DFT results

Task: estimate the r²SCAN result for hexagonal delafossite CuScO$_{2}$.
Answer: unit cell volume 101.7 Å³ and number of formula units Z 2